{"compound": "Cs2PdPo2", "space_group": "Immm", "method": "r2SCAN+rVV10", "calculated least direct gap [eV]": 1.25, "calculated band gap with spin-orbit coupling [eV]": 0.13}
{"compound": "NaPuVCl6", "space_group": "P-31c", "method": "r2SCAN+U", "calculated least direct gap [eV]": 1.54, "calculated band gap with spin-orbit coupling [eV]": 1.71}
{"compound": "Li2LaNpTe4", "space_group": "P2/m", "method": "r2SCAN+rVV10", "calculated least direct gap [eV]": 1.02, "calculated band gap with spin-orbit coupling [eV]": 0.81}
{"compound": "C4H6FN3Zn", "space_group": "I-42d", "method": "r2SCAN+rVV10", "calculated least direct gap [eV]": 5.18}
{"compound": "LiAc3V2O9", "space_group": "C2", "method": "hybrid DFT (HSE06)", "calculated least direct gap [eV]": 2.45, "calculated band gap with spin-orbit coupling [eV]": 2.43}
{"compound": "NbS2I2", "space_group": "C2/m", "method": "r2SCAN+rVV10", "calculated least direct gap [eV]": 1.62, "calculated band gap with spin-orbit coupling [eV]": 1.49}
{"compound": "AlGeS", "space_group": "R-3m", "method": "hybrid DFT (HSE06)", "calculated least direct gap [eV]": 1.04}
{"compound": "BaI2", "space_group": "P42/mnm", "method": "hybrid DFT (HSE06)", "calculated least direct gap [eV]": 4.86, "calculated band gap with spin-orbit coupling [eV]": 4.73, "density [g/cm³]": 3.79, "energy above competing phases [meV/atom]": 41, "observed": "BaI2 (C23, Pnma): density = 5.15 g/cm³"}